{"formula": "Cr1 Na3 O4", "sg": "I-42m, No. 121", "xc": "r2SCAN+U", "mass per unit volume [g/cm³]": 2.64}
{"formula": "silver(II) oxide (AgO)", "sg": "P42/mmc, No. 131", "xc": "PBEsol with the coupling to phonons", "linear specific heat coefficient [mJ/(mol K²)]": 3.69}
{"formula": "Ba1 In2 Te1", "sg": "Cmcm, No. 63", "xc": "r2SCAN+rVV10", "solar absorptivity of a planar surface [%]": 43, "plasmonic figure of merit −ε′/ε″ at 555 nm": 0.04, "reflectance at 555 nm [%]": 60, "reflectivity difference ΔR between polarisations at λ = 555 nm [points]": 33}
{"formula": "fluorite-type cobalt disilicide", "sg": "Fm-3m, No. 225", "case": "+2% [110] uniaxial strain", "xc": "DFT-LDA", "near-Fermi-level density of states (DOS, window half-width ≈ 0.2 eV) [states/eV per atom]": 0.338, "avg. Fermi velocity vF [10⁵ m/s]": 7.509, "ħω_p (directional average) [eV]": 6.508, "ρ × λ (directional average) [10⁻¹⁶ Ω m²]": 9.173, "strain energy Es [meV per atom]": 3.680, "uniaxial stress (tension positive) [GPa]": 4.827, "measured": "unstrained CoSi2 (Fm-3m): plasma energy = 5.8 eV (optical)"}
{"formula": "FeCo3PtAl3", "sg": "R-3m", "xc": "r2SCAN meta-GGA", "maximum local moment m_max [Bohr magnetons]": 3.01, "magnetic polarization J [T]": 0.71, "modulus of the electron spin polarization P(EF) [%]": 100, "energy change from FM to the most stable non-FM ordering [meV per magnetic atom]": 93}
{"formula": "Ba2Cu2I", "sg": "P-6m2", "xc": "DFT (PBEsol)", "phonon contribution to the resistivity at T = 300 K along the best-conducting axis [μΩ-cm]": 38.09, "maximum-to-minimum directional resistivity ratio": 25.84, "line resistivity at 8 nm linewidth and 300 K (square cross-section) [μΩ-cm]": 52.1}
{"formula": "LaCrSe2Cl", "sg": "Cmcm", "xc": "r2SCAN meta-GGA", "largest altermagnetic band splitting [eV]": 0.06, "average AM spin splitting [eV]": 0.009, "stabilization energy of the best altermagnetic state over the best non-altermagnetic state [meV per magnetic atom]": 0.9}
{"formula": "ordered CdS0.2Se0.4Te0.4", "sg": "R3m, No. 160", "case": "(0001) plane strained biaxially by -3%", "xc": "PET-OMat-S (machine-learned potential)", "strain energy Es [meV per atom]": 13.17, "direction-averaged in-plane stress σip (positive for tension) [GPa]": -2.299}